DFT results

- SrSe (100)/SiO2 (110) [I-42d], coincidence cell 2: r²SCAN+rVV10 with HSE06 band edges Ev(SrSe) - Ev(SiO2) 3.04 eV, Ec(SrSe) - Ec(SiO2) -1.84 eV
- CsBaB3H12 in #18: r2SCAN energy above the convex hull 0.0 meV/atom, crystal binding energy relative to isolated atoms 3.37 eV/atom, ρ 2.47 g/cm3
- 2H-MoS2, titanium–nitrogen defect pair (Ti_Mo–N_S): r2SCAN binding energy of the complex ((N_S-Ti_Mo)[-] from N_S[0] + Ti_Mo[-], positive if bound) 0.24 eV, binding energy of the complex ((N_S-Ti_Mo)[2-] from N_S[-] + Ti_Mo[-], positive if bound) -0.31 eV
- C6H8I4N4Pb in C2/c: r²SCAN+rVV10 calculated energy gap 1.82 eV
- In5Pd6Zr in #71: r2SCAN bare Drude plasma energy 3.86 eV, smallest eigenvalue of the unscreened plasma frequency tensor 2.71 eV, lowest-energy plasmon 12.06 eV, −Re(ε)/Im(ε) at a wavelength of 633 nm 0.36, opaque-surface solar absorptance α_sol 38 %, light transmittance τv of a 10 nm layer 28 %
- V4NbHf in #216: r2SCAN plasma frequency ωp 3.22 eV, Fermi velocity vF (rms) 2.10 ×10⁵ m/s, ρλ 11.8 ×10⁻¹⁶ Ω m², charge-current spin polarization Pj -1 %
- Ba3V2O8 in R-3m: r2SCAN Raman shift of the strongest line 328 cm-1, area percentage of the strongest Raman peak 44, Raman scattering efficiency of the most intense mode 300 ×10⁻⁹ per cm per sr, total Raman scattering efficiency 670 ×10⁻⁹ per cm per sr, directionally averaged high-frequency permittivity 3.68
- WNb3Se2S6 in #44: HSE06 calculated energy gap 0.00 eV
- Au3Y3Sb4 in #220, free holes: r²SCAN with spin–orbit coupling (remark: The undoped crystal's own electrons and holes change the coefficient by 10 μV/K or more up to 10¹⁸ per cm³ at 600 K and up to 10¹⁹ at 900 K, and the second set's often at heavier doping and lower temperature too. Those values, of which some even have their sign reversed, hang on the gap, and on giving electrons and holes the same relaxation time. r2SCAN usually makes a gap too narrow. HSE06 gives these bands a gap of 0.86 eV) thermopower S with 1e+18 carriers/cm³ at 300 K 637 μV K⁻¹, thermopower S with 1e+19 carriers/cm³ at 300 K 439 μV K⁻¹, thermopower S with 1e+20 carriers/cm³ at 300 K 246 μV K⁻¹, thermopower S with 1e+21 carriers/cm³ at 300 K 85 μV K⁻¹
- SnAgZr in #107: HISS DOS near EF (about ±0.2 eV) 0.484 states/eV per atom, mean Fermi velocity ⟨vF⟩ 5.819 10⁵ m/s
- HgS in Pmmn: r²SCAN+rVV10 electron effective mass m* (in-plane) 0.088 m_0, electron density-of-states effective mass 0.10 m_0, electron effective density of states (Nc) at 300 K 7.9e+17 cm^-3, CB1–CB2 separation 1.45 eV, hole eff. mass 0.31 m_0, in-plane effective mass of holes 0.22 m_0
- Rb2CdC2O6 in #166: r2SCAN energy above the convex hull 9 meV/atom, crystal binding energy relative to isolated atoms 4.87 eV/atom, ρ 4.26 g/cm3
- Ga2PtS4 in #12: r²SCAN+rVV10 (remark: doubtful: a missing or small moment may come from starting with too little spin, or none) DOS near EF (about ±0.4 eV) 0.434 states/eV per atom
- CdSnP2 (110)/CuAlTe2 (110): r²SCAN+rVV10 with dielectric-dependent hybrid r²SCAN band edges (remark: not checked against measurements) Ev(CdSnP2) - Ev(CuAlTe2) -0.31 eV, Ec(CdSnP2) - Ec(CuAlTe2) -1.26 eV
- Ca4AsPO in #107: r2SCAN (remark: signs depend on the cell's orientation) r13 (electronic contribution) 0.08 pm/V, r51 (electronic contribution) 0.08 pm/V, r33 (electronic contribution) -0.19 pm/V
- Ca2CrVO6 in P21/c: HSE06 maximum absolute local magnetic moment on Cr (atomic-sphere integration) 2.35 μB